[DFT (r2SCAN)] SrY3In2 (space group Pmc21): DOS(EF) = 0.52 per eV per atom
[DFT (r2SCAN)] NiZr2P (space group P2_1/m): DOS(EF) = 0.59 per eV per atom
[DFT (r2SCAN)] Rh4NiSr2As3 (space group P-4m2): DOS(EF) = 0.55 per eV per atom
[DFT (r2SCAN)] CuAl2-type Cr2B: DOS(EF) = 0.71 per eV per atom
[DFT (r2SCAN)] Fe3Au2 (space group I4/mmm): DOS(EF) = 0.44 per eV per atom
[DFT (r2SCAN)] In5Sn4Bi2 (space group C2/m): DOS(EF) = 0.45 per eV per atom
[DFT (r2SCAN)] GaPd6W (space group P4/mmm): DOS(EF) = 0.51 per eV per atom
[r2SCAN+rVV10] Bi2Cd (space group I4/mmm): DOS(EF) = 0.44 per eV per atom
[DFT (r2SCAN)] La6Mg23Ir (space group Fm-3m): DOS(EF) = 0.86 per eV per atom
[DFT (r2SCAN)] Ti2Ag3 (space group P4/nmm): DOS(EF) = 0.41 per eV per atom
[r2SCAN+rVV10] In2Se (space group C2/m): DOS(EF) = 0.28 per eV per atom
[DFT (r2SCAN)] Nb2SrF11 (space group Ibam): DOS(EF) = 0.087 per eV per atom
[r2SCAN+U+rVV10] K3AgCu2Br8 (space group P-3m1): DOS(EF) = 0.30 per eV per atom
[DFT (r2SCAN)] In3AuCa6 (space group P2_1/m): DOS(EF) = 0.35 per eV per atom
[r2SCAN+rVV10] GaY4TeSe2 (space group P2/m): DOS(EF) = 0.42 per eV per atom
[r2SCAN+rVV10] Cr2MnTe6 (space group C2/m): DOS(EF) = 0.34 per eV per atom
[DFT (r2SCAN)] GaZn7Ag4 (space group P-3m1): DOS(EF) = 0.27 per eV per atom
[DFT (r2SCAN)] Au5Pd6Cr (space group P2/m): DOS(EF) = 0.72 per eV per atom
[r2SCAN+rVV10] Nb4MnTe8 (space group P6_3/mmc): DOS(EF) = 0.28 per eV per atom
[DFT (r2SCAN)] Pt9NiMn2 (space group P4/mmm): DOS(EF) = 0.90 per eV per atom
[DFT (r2SCAN)] Pd2Sb (space group Cmc21): DOS(EF) = 0.24 per eV per atom
[DFT (r2SCAN)] ZrYAs (space group P4/nmm): DOS(EF) = 0.53 per eV per atom
[DFT (r2SCAN)] NiSbTe (space group P21/c): DOS(EF) = 0.56 per eV per atom
[DFT (r2SCAN)] In8As (space group I4/mmm): DOS(EF) = 0.45 per eV per atom